Within MACE-MPA-0 (machine-learned potential), HfZrN2O (I4mm) is found to have a volume of the conventional unit cell (Z = 2) of 178.4 Å³.
Sc6Bi2PS3 (C2/m) was studied in hybrid DFT (HSE06), where its conventional cell volume (24 atoms) equals 497.5 Å³.
alpha-PbO2-type SnO2 (Pbcn) was studied in rigid-ion Morse (force field), where its unit-cell volume equals 142.2 Å³ and its number of formula units Z equals 4.
Within DFT (r2SCAN), SrMnFeC2 (I-4m2) is found to have a unit cell volume of 135.2 Å³ and a number of atoms in the cell of 10.
Within r²SCAN+rVV10, PtSeS (P3m1) is found to have a unit cell volume of 59.46 Å³, a number of atoms in the cell of 3 and a volume per atom of 19.82 Å³.
BaCa2Ti3O9 (Cmmm) was studied in rigid-ion Morse (force field), where its cell volume V (Z = 2) equals 356.2 Å³.
LiCu4In (F-43m) was studied in DFT (r2SCAN), where its unit-cell volume (Z = 4) equals 332.9 Å³.
Within DFT (r2SCAN), Mg15Zr (P-6m2) is found to have a cell volume (16 atoms) of 360.5 Å³.
Zr2TaRu6Zn3 (Cmmm) was studied in HSE12s, where its unit cell volume (24 atoms) equals 358.8 Å³ and its volume per atom equals 14.95 Å³.
alpha-cristobalite silicon dioxide (P41212) was studied in Tersoff (force field), where its cell volume V (12 atoms) equals 183.7 Å³ and its volume per atom equals 15.30 Å³.
Within DFT (r2SCAN), Ba2MnRuO6 (R-3m) is found to have a unit cell volume (hexagonal axes, 90 atoms) of 1203 Å³ and a volume per atom of 13.37 Å³.
As4S3Te3 (P2/m) was studied in PBE+D3(BJ), where its conventional cell volume equals 234.0 Å³ and its number of atoms in the cell equals 10.
Within DFT-PBEsol, Ba2UCuO6 (I4/m) is found to have a cell volume V (Z = 2) of 290.9 Å³ and a volume per atom of 14.55 Å³.
Within HISS, InGa3PSb3 (P3m1) is found to have a volume of the conventional unit cell (8 atoms) of 220.8 Å³.
Within DFT (r2SCAN), RuPdSi (F-43m) is found to have a volume of the unit cell of 177.5 Å³ and a number of formula units Z of 4.
Within PET-MAD-S 1.6 (machine-learned potential), rock-salt strontium selenide (Fm-3m) is found to have a unit cell volume (Z = 4) of 246.5 Å³.
Sc2HfCu2 (P-3m1) was studied in TM, where its conventional cell volume (5 atoms) equals 94.88 Å³.
CaPbTeS (P4/mmm) was studied in DFT-PBEsol, where its cell volume equals 114.6 Å³ and its number of formula units Z equals 1.
Within DFT-PBE, FeB (iron monoboride) (Cmcm) is found to have a conventional cell volume (8 atoms) of 64.15 Å³ and a volume per atom of 8.018 Å³.
LaYCu2 (Fm-3m) was studied in r²SCAN+SOC, where its cell volume equals 361.8 Å³ and its number of atoms in the cell equals 16.
Within DFT-PBEsol, TiMnPtZn (I-4m2) is found to have a unit cell volume of 110.6 Å³ and a number of formula units Z of 2.
Within MACE-MPA-0 (machine-learned potential), Ti3C2Si (P63/mmc) is found to have a unit cell volume of 144.4 Å³, a number of atoms in the cell of 12 and a volume per atom of 12.03 Å³.
Within PET-OMAD-S (machine-learned potential), CaAg4Sb2 (R-3m) is found to have a unit cell volume (hexagonal axes) of 446.3 Å³ and a number of formula units Z of 3.
NiBe2 (Fddd) was studied in DFT (r2SCAN), where its conventional cell volume (24 atoms) equals 203.8 Å³.